Simulation summary

| Formula | Symmetry | Method | Result |
|---|---|---|---|
| RbLa2CuS4 | Cmcm, orthorhombic | r²SCAN+rVV10 | m*_DOS (electrons) 0.97 m_0; 300 K effective density of conduction-band states NC 2.4e+19 cm^-3; energy difference between the first and second conduction bands 0.00 eV; effective mass of holes 3.1 m_0; m*_DOS,h 5.5 m_0; VB effective density of states at 300 K 3.3e+20 cm^-3 |
| Na3Pb2USe6 | C2/m, monoclinic | r²SCAN+rVV10 | m*_DOS (electrons) 7.9 m_0; 300 K effective density of conduction-band states NC 5.6e+20 cm^-3; energy difference from the first conduction band to the next with the same spin 0.00 eV; effective mass of holes 0.85 m_0; m*_DOS,h 2.6 m_0; VB effective density of states at 300 K 1.1e+20 cm^-3 |